Calculated properties

1. monoclinic Cu₂HfTe₂Se (C2/m, monoclinic), 600 K: r2SCAN median group velocity v_g of the heat carriers in the direction of maximum thermal conductivity 1.4 km s⁻¹, median τ_ph (heat carriers, highest-κ direction) 9.5 ps
2. monoclinic CaFeO₂Cl (C2/m, monoclinic), 300 K: r²SCAN+U median velocity of phonons carrying heat along the worst-conducting direction 1.7 km s⁻¹, median heat-carrier lifetime in the least thermally conductive direction 7.6 ps
3. orthorhombic BaHo₂O₄ (Pnma, orthorhombic), 300 K: r2SCAN median group velocity v_g of the heat carriers in the direction of maximum thermal conductivity 2.0 km s⁻¹, median τ_ph (heat carriers, highest-κ direction) 7.5 ps
4. trigonal Ge₃SiO₈ (P3₂21, trigonal), 600 K: r2SCAN median velocity of phonons carrying heat along the worst-conducting direction 2.0 km s⁻¹, median heat-carrier lifetime in the least thermally conductive direction 9.6 ps
5. tetragonal BaCu₂V₂O₈ (I4̄2d, tetragonal), 300 K: r2SCAN median group velocity v_g of the heat carriers in the direction of maximum thermal conductivity 1.9 km s⁻¹, median τ_ph (heat carriers, highest-κ direction) 8.0 ps
6. beta-SeO2 (Pmc21), at 300 K: r²SCAN+rVV10 median group velocity v_g of the heat carriers in the direction of maximum thermal conductivity 2.2 km s⁻¹
7. MgHgSe2 (Pmn21), at 300 K: r²SCAN+rVV10 median velocity of phonons carrying heat along the worst-conducting direction 0.89 km s⁻¹, median heat-carrier lifetime in the least thermally conductive direction 5.2 ps
8. monoclinic Sn₄SeS₃ (Pm, monoclinic), 300 K: r²SCAN+rVV10 median group velocity v_g of the heat carriers in the direction of maximum thermal conductivity 1.3 km s⁻¹, median τ_ph (heat carriers, highest-κ direction) 7.8 ps
9. orthorhombic W₂O₃(PO₄)₂ (Pnma, orthorhombic), 300 K: r2SCAN median group velocity v_g of the heat carriers in the direction of maximum thermal conductivity 1.9 km s⁻¹, median τ_ph (heat carriers, highest-κ direction) 3.6 ps
10. hexagonal zirconium disulfide (P6₃mc, hexagonal), 300 K: r²SCAN+rVV10 median velocity of phonons carrying heat along the worst-conducting direction 1.8 km s⁻¹, median heat-carrier lifetime in the least thermally conductive direction 28 ps
11. CsSnS3 (P-1), at 300 K: r²SCAN+rVV10 median group velocity v_g of the heat carriers in the direction of maximum thermal conductivity 1.6 km s⁻¹, median τ_ph (heat carriers, highest-κ direction) 8.0 ps
12. monoclinic K₂Ni(CO₃)₂·4H₂O (P2₁/c, monoclinic), 300 K: r²SCAN+U+rVV10 median velocity of the phonons responsible for heat conduction 2.0 km s⁻¹
13. Y2Ti2O5S2 (I4/mmm), at 600 K: r2SCAN median velocity of phonons carrying heat along the worst-conducting direction 2.8 km s⁻¹, median heat-carrier lifetime in the least thermally conductive direction 13 ps
14. ramsdellite titanium dioxide (Pnma, orthorhombic), 300 K: r2SCAN median velocity of phonons carrying heat along the worst-conducting direction 2.3 km s⁻¹, median heat-carrier lifetime in the least thermally conductive direction 5.2 ps
15. orthorhombic CsNaTiO₃ (Cmcm, orthorhombic), 600 K: r2SCAN median velocity of phonons carrying heat along the worst-conducting direction 1.8 km s⁻¹, median heat-carrier lifetime in the least thermally conductive direction 5.9 ps
16. diaspore (AlO(OH)) (Pnma), at 600 K: r2SCAN median velocity of phonons carrying heat along the worst-conducting direction 3.8 km s⁻¹, median heat-carrier lifetime in the least thermally conductive direction 2.8 ps
17. SrCuSi4O10 (P4/ncc), at 300 K: r2SCAN median velocity of the phonons responsible for heat conduction 2.2 km s⁻¹
18. orthorhombic sodium aurate (Cmcm, orthorhombic), 300 K: r2SCAN median group velocity v_g of the heat carriers in the direction of maximum thermal conductivity 4.2 km s⁻¹, median τ_ph (heat carriers, highest-κ direction) 2.3 ps
19. SrGa2S4 (I422), at 600 K: r2SCAN median group velocity v_g of the heat carriers in the direction of maximum thermal conductivity 3.1 km s⁻¹, median τ_ph (heat carriers, highest-κ direction) 2.9 ps
20. hexagonal indium monosulfide (P6₃/mmc, hexagonal), 300 K: r²SCAN+rVV10 median velocity of phonons carrying heat along the worst-conducting direction 0.83 km s⁻¹, median heat-carrier lifetime in the least thermally conductive direction 59 ps
21. orthorhombic BaAu₂SiS₄ (I222, orthorhombic), 600 K: r²SCAN+rVV10 median velocity of phonons carrying heat along the worst-conducting direction 0.93 km s⁻¹, median heat-carrier lifetime in the least thermally conductive direction 7.2 ps
22. monoclinic Cu₂MoO₅ (C2/m, monoclinic), 300 K: r2SCAN median group velocity v_g of the heat carriers in the direction of maximum thermal conductivity 2.4 km s⁻¹, median τ_ph (heat carriers, highest-κ direction) 4.2 ps
23. orthorhombic Ca₂GaSbSe₅ (Cmc2₁, orthorhombic), 300 K: r²SCAN+rVV10 median velocity of phonons carrying heat along the worst-conducting direction 1.4 km s⁻¹, median heat-carrier lifetime in the least thermally conductive direction 6.8 ps
24. monoclinic BiSc₃S₆ (P2₁/m, monoclinic), 600 K: r2SCAN median group velocity v_g of the heat carriers in the direction of maximum thermal conductivity 1.6 km s⁻¹, median τ_ph (heat carriers, highest-κ direction) 1.0 ps